Q: What does r²SCAN give for Ti$_2$Fe$_3$Pt$_4$ (C2/m)?
A: The closest Fe–Fe contact distance is 2.68 Å, the Ti–Pt nearest-neighbor distance is 2.68 Å and the Ti–Fe nearest-neighbor distance is 2.72 Å.

Q: What does r²SCAN give for TiRuIr$_2$ (P4/mmm)?
A: The Ru–Ir nearest-neighbor distance is 2.72 Å and the Ti–Ir nearest-neighbor distance is 2.72 Å.